Compound	Symmetry	Method	Unit cell volume (Z = 2) [Å³]	Volume per atom [Å³]
tetragonal CdZn2SeTe2	I-4m2, #119	DFT (PBE)	364.2	30.35